DFT results

When silicon at the aluminum position (SiAl) in DyAl3Cl12 (space group P3_112) (site 6c at 0.03 0.44 0.27, in the growth that favours it most) is calculated with r2SCAN+rVV10 with HSE06 band edges (remark: further charges may be stable), the formation energy with Fermi level at valence band top (charge +1) is -2.18 eV, the formation energy with Fermi level at valence band top (charge 0) is 1.71 eV and the formation energy with Fermi level at valence band top (charge -1) is 5.58 eV.

When potassium at the barium position (KBa) in Ba4B2ON4 (space group Cmce) (site 8f at 0 0.19 0.31, in the growth that favours it most) is calculated with r2SCAN with HSE06 band edges (remark: further charges may be stable), the formation energy with Fermi level at valence band top (charge 0) is 2.10 eV and the formation energy with Fermi level at valence band top (charge -1) is 2.67 eV.

When oxygen at the iodine position (OI) in Tb7RhI12 (space group R-3) (site 18f at 0.05 0.18 0.84, in the growth that favours it most) is calculated with r2SCAN+rVV10 with HSE06 band edges, the formation energy with Fermi level at valence band top (charge -1) is 1.37 eV.

When interstitial Se in AgCu2TaSe4 (space group P-42m) (in the growth that favours it most) is calculated with r2SCAN+rVV10 with HSE06 band edges, the formation energy with Fermi level at valence band top (charge +2) is 1.67 eV, the formation energy with Fermi level at valence band top (charge +1) is 1.14 eV, the formation energy with Fermi level at valence band top (charge 0) is 1.50 eV, the formation energy with Fermi level at valence band top (charge -1) is 3.75 eV and the formation energy with Fermi level at valence band top (charge -2) is 6.24 eV.

We ran r2SCAN with HSE06 band edges on the nitrogen self-interstitial (N_i) in Hf2(CN2)N2 (space group P-3m1) (in equilibrium with the phases into which the crystal would decompose) (remark: further charges may be stable) and found that its formation energy with Fermi level at valence band top (charge -3) is 9.53 eV.

We ran r2SCAN with HSE06 band edges on a holmium-on-tantalum antisite (HoTa) in M-type HoTaO4 (in the growth that favours it most) (remark: further charges may be stable) and found that its formation energy with Fermi level at valence band top (charge 0) is 4.10 eV, its formation energy with Fermi level at valence band top (charge -1) is 4.31 eV and its formation energy with Fermi level at valence band top (charge -2) is 5.90 eV.

We ran r2SCAN+rVV10 with HSE06 band edges on Mo vacancy in 2H-MoTe2 (space group P63/mmc) (in the growth that favours it most) and found that its formation energy with Fermi level at valence band top (charge +2) is 2.87 eV, its formation energy with Fermi level at valence band top (charge +1) is 2.67 eV, its formation energy with Fermi level at valence band top (charge 0) is 2.93 eV, its formation energy with Fermi level at valence band top (charge -1) is 3.64 eV, its formation energy with Fermi level at valence band top (charge -2) is 4.56 eV and its formation energy with Fermi level at valence band top (charge -3) is 5.83 eV.

We ran r2SCAN+rVV10 with HSE06 band edges on oxygen at the antimony position (OSb) in K2AgSb (space group Cmcm) (in the growth that favours it most) (remark: further charges may be stable) and found that its formation energy with Fermi level at valence band top (charge +1) is 1.02 eV and its formation energy with Fermi level at valence band top (charge -1) is 3.17 eV.